Simulation summary

Formula, Symmetry, Functional, Result
WFe₃Al₂, P4/mmm, DFT (r2SCAN), Fe-projected spin moment magnitude from a calculation with spin-orbit coupling 2.16 μ_B
CsRb₂NpF₈, I4̄m2, DFT (r2SCAN), Np-projected spin moment magnitude from a calculation with spin-orbit coupling 1.68 μ_B; total spin moment (SOC included) 1.88 μB per formula unit